Q: What does r2SCAN give for sulvanite-type copper tantalum selenide (at 300 K)?
A: The lattice heat conductivity is 5.7 W/mK, the isotopically pure κ<sub>ph</sub> is 5.7 W/mK, the lattice thermal conductivity of a polycrystal with 100 nm grains is 2.6 W/mK, the phonon thermal diffusivity D<sub>ph</sub> is 3.3 mm²/s, the constant-volume heat capacity is 1.73 MJ/(m³ K) and the heat-capacity-weighted phonon–phonon linewidth in per cent of frequency is 1.9.

Q: What does r2SCAN give for Mg<sub>2</sub>GeS<sub>4</sub> in I-42m, #121?
A: The m<sub>e</sub>* in the ab plane is 0.99 m_e and the effective mass of electrons along the crystallographic c axis is 0.67 m_e.

Q: What does r2SCAN give for the (001) surface of MoRu6Al5 in Immm (ending in Ru2Al2 over MoRu2Al)?
A: The mean in-plane tensile surface stress is 2.3 N/m.

Q: What does r2SCAN give for Ga<sub>4</sub>Pd<sub>2</sub>Mg<sub>3</sub> in C2/m, #12?
A: The average volume of magnesium atoms by Bader partitioning is 6.0 Å³, the average volume of palladium atoms by Bader partitioning is 25.2 Å³ and the average volume of gallium atoms by Bader partitioning is 20.7 Å³.

Task: estimate the r2SCAN+U result for LiCdWF8 in I-4.
Answer: V<sub>zz</sub>(W) 11.8 ×10²¹ V/m² and η<sub>Q</sub>(W) 0.00

Task: estimate the r2SCAN result for In<sub>11</sub>AuRb<sub>8</sub> in R-3c, #167.
Answer: shear modulus 6 GPa and Young's modulus 16 GPa

Q: What does HSE06 give for Mg<sub>4</sub>P<sub>6</sub>N<sub>12</sub>Se in I-43m, #217?
A: The calculated E<sub>g</sub> is 6.3 eV.

Task: estimate the OFR2 result for a neutral O interstitial in LuH3 in P-3c1 (24-atom cell, H-rich) (remark: doubtful: it includes the strain energy of another functional's geometry).
Answer: formation energy -2.9 eV

Q: What does HSE06 give for MgV<sub>4</sub>O<sub>20</sub>P<sub>4</sub> in P-1, #2?
A: The maximum absolute local magnetic moment on V (atomic-sphere integration) is 0.74 Bohr magnetons.

Task: estimate the r2SCAN result for Cu<sub>2</sub>Pd<sub>3</sub>Zn in P-3m1, #164.
Answer: calculated E<sub>g</sub> 0.0 eV

Q: What does r2SCAN+rVV10 give for C<sub>16</sub>H<sub>16</sub>CaO<sub>5</sub>S in Cmc2<sub>1</sub>, #36?
A: The calculated E<sub>g</sub> is 3.9 eV.

Q: What does r2SCAN+rVV10 give for Fm-3m SrS(100) on Fm-3m PbS(100)?
A: The ideal work of separation is 0.929 J m⁻² and the shortest nearest-neighbour distance across the interface is 2.98 Å.

Task: estimate the r2SCAN result for Nb6RuIr in Pm-3.
Answer: V<sub>zz</sub>(Nb) 10.0 ×10²¹ V/m², η<sub>Q</sub>(Nb) 0.05, Nb NQCC (absolute value) 77.6 MHz, highest Nb NQR frequency 12.9 MHz, V<sub>zz</sub>(Ru) 0.00 ×10²¹ V/m² and V<sub>zz</sub>(Ir) 0.00 ×10²¹ V/m²

Task: estimate the r2SCAN result for Ni<sub>15</sub>Mn<sub>4</sub>Ta in P4/mmm, #123.
Answer: plasma frequency ω<sub>p</sub> 3.13 eV, root mean square (RMS) electron velocity on the Fermi surface 3.03 ×10⁵ m/s, ρ·λ 18.8 ×10⁻¹⁶ Ω m², minimum plasma frequency 2.38 eV, maximum plasma energy ħω_p 3.44 eV and ρ<sub>0λ</sub> along the best axis 15.6 ×10⁻¹⁶ Ω m²

Q: What does r2SCAN+rVV10 give for InBa<sub>3</sub>S<sub>4</sub>Cl in I4/mcm, #140?
A: The specific heat c<sub>v</sub> at 298 K is 0.307 kJ/(kg K).

Task: estimate the PET-OMat-S (machine-learned potential) result for iridium oxide in Pa-3, #205 (-3% biaxial strain in the (001) plane).
Answer: E(ε) − E(0) 25.42 meV atom⁻¹ and mean in-plane stress σ<sub>∥</sub> (positive = tensile) -13.92 GPa

Q: What does PET-OMAD-S (machine-learned potential) give for V4MoC4 in I4/m?
A: The formation energy is -0.5 eV/atom.

Q: What does r2SCAN give for Ga<sub>5</sub>Zr<sub>3</sub> in Cmcm, #63?
A: The reflectance at 450 nm is 51 %, the reflectance at 550 nm is 49 %, the reflectance at 633 nm is 50 % and the reflectance at 650 nm is 51 %.

Q: What does r2SCAN give for Sn<sub>2</sub>ZnAu<sub>2</sub> in P2<sub>1</sub>/m, #11?
A: The D(E<sub>F</sub>) with spin-orbit interaction is 0.34 per eV per atom.

Q: What does MACE-MPA-0 (machine-learned potential) give for La4Sc2O in I4/mmm (remark: doubtful: the cell is unstable against strain in DFT)?
A: The single-crystal elastic constant C11 is 44.20 GPa, the single-crystal elastic constant C12 is 21.69 GPa, the single-crystal elastic constant C13 is 17.07 GPa, the single-crystal elastic constant C33 is 58.40 GPa and the single-crystal elastic constant C44 is -18.40 GPa.

Task: estimate the r2SCAN result for Ag2PdCr2S6 in C2/m.
Answer: F<sub>vib</sub>(50 K) 41 meV atom⁻¹, F<sub>vib</sub>(100 K) 37 meV atom⁻¹, F<sub>vib</sub>(200 K) 20 meV atom⁻¹, F<sub>vib</sub>(298 K) -6 meV atom⁻¹, F<sub>vib</sub>(600 K) -127 meV atom⁻¹ and F<sub>vib</sub>(1000 K) -347 meV atom⁻¹

Task: estimate the r2SCAN result for Sn<sub>2</sub>Ga<sub>6</sub>Zn in C2/m, #12.
Answer: stiffness coefficient c<sub>46</sub> -2.5 GPa

Q: What does r2SCAN + spin-orbit coupling give for MoAt<sub>3</sub> in P6<sub>3</sub>/mcm, #193?
A: The m<sub>L</sub>(Mo) with spins along the c direction is 0.233 Bohr magnetons.

Q: What does HSE06 give for Mo in Im-3m?
A: The DOS within ~0.2 eV of E<sub>F</sub> is 0.434 states/eV per atom and the Fermi-surface average of v<sub>F</sub> is 9.734 10⁵ m/s.

Task: estimate the r2SCAN result for NiPt<sub>2</sub>Mn<sub>3</sub>Fe<sub>2</sub> in Pmm2, #25 (+3% biaxial strain in the (001) plane, other dimensions held).
Answer: magnetic moment per atom 2.2 Bohr magnetons per atom

Q: What does PET-OMAD-S (machine-learned potential) give for Ir<sub>4</sub>P<sub>4</sub>TeSe<sub>3</sub> in R3, #146?
A: The Hill-averaged shear modulus G<sub>H</sub> is 104.4 GPa, the polycrystalline Young's modulus (Hill) is 260.7 GPa, the single-crystal elastic constant C11 is 313.0 GPa, the single-crystal elastic constant C12 is 107.8 GPa, the single-crystal elastic constant C13 is 110.0 GPa and the single-crystal elastic constant C33 is 279.7 GPa.

Q: What does r2SCAN shifted to the HSE06 gap give for TcCsF<sub>5</sub> in Pmc2<sub>1</sub>, #26?
A: The zero-frequency electronic refractive index is 1.56, the clamped-ion dielectric permittivity ε(∞) is 2.42, the refractive index n (λ = 589 nm) is 1.57, the double refraction at long wavelengths is 0.008, the double refraction for 589 nm light is 0.006 and the Abbe's number is 46.

Q: What does r2SCAN and r2SCAN+rVV10 give for HgZnSe2 in Pna21?
A: The clamped-ion dielectric permittivity ε(∞) is 8.50, the ionic dielectric constant ε<sub>ion</sub> is 5.98, the refractive index is 2.92, the refractive index anisotropy (Δn) is 0.052, the reflectivity below the band gap is 0.239 and the electronic part of the polarisability (α<sub>el</sub>) is 17.4 Å³ per formula unit.

Task: estimate the r2SCAN+rVV10 result for the Xe(100)/GaAs(110) interface.
Answer: ideal work of separation 0.119 J m⁻², shortest nearest-neighbour distance across the interface 4.07 Å and interface dipole -0.132 eV

Task: estimate the r2SCAN result for Ta2Nb8O7 in P4/mmm.
Answer: formation energy -1.8 eV/atom

Task: estimate the r2SCAN+rVV10 result for Eu<sub>2</sub>SrSbBr<sub>3</sub> in P4/mmm, #123.
Answer: solar absorptivity of the opaque material 82 %, luminous transmittance of a 10 nm thick film 71 %, spectral extent of optical hyperbolicity 0.00 eV and average imaginary part of the interband relative permittivity (800–2500 nm) 2.1

Q: What does rVV10 give for As<sub>4</sub>Te<sub>3</sub> in R-3m, #166 (at 1.5 GPa)?
A: The lowest optical-branch frequency at the BZ center (negative for an imaginary mode) is 39.40 cm⁻¹.